When monoclinic MnIrS₄ in P2₁/c, #14 is calculated with r²SCAN, the total magnetic moment per formula unit is 0.00 μB.

When cubic CePt₂ in Fd3̄m, #227 is calculated with revTPSS, the magnetic moment per formula unit is 0.82 μB.

When rhombohedral KTlMnSnI₆ in R3, #146 is calculated with HSE (remark: another spin order may be lower), the total magnetic moment is 5.0 μB/formula unit.

We ran r²SCAN on triclinic Na₇Pr₁₆CuGeRu₇O₄₈ in P1̄, #2 (remark: 4f moments left out; the magnetic order is undecided) and found that its net moment per formula unit is 2.00 μB.

When manganese aluminate spinel in Fd3̄m, #227 is calculated with r²SCAN+U+rVV10, the magnetic moment is 0.00 μB/formula unit.

When rhombohedral Ge₂P₂Se₆ in R3̄, #148 is calculated with HSE06+D3, the magnetic moment is 0.00 μB/formula unit.

We ran GGA-PBEsol on Y2CoNi3Si4 in P-4m2 and found that its magnetic moment is 0.33 μB per formula unit.

We ran GGA-PBE on tetragonal La₄Sc₃O₁₀ in I4/mmm, #139 and found that its magnetic moment per formula unit is 0.00 μB.